Simulation summary

NbSeS in P6<sub>3</sub>mc by r²SCAN+rVV10 -> volume 20.9 Å³ per atom